Simulation summary

Calculations on tetragonal Mg14CuCoO16 (P4/mmm) with HSE06 hybrid DFT (remark: another spin order may be lower) yield a total magnetic moment of 3.95 μB per formula unit.

Calculations on monoclinic Co3Mn5O16 (Cm) with r²SCAN+U yield a net magnetic moment of 2.00 μB per formula unit.

With HSE06 hybrid DFT, we obtain for PbSc2Se4 (P2/m) a total spin moment of 0.00 μB/formula unit.

With DFT (PBE), we obtain for CrTi6C4Ge (P-6m2) (remark: doubtful; another spin order may be lower) a magnetic moment of 2.11 μB/formula unit.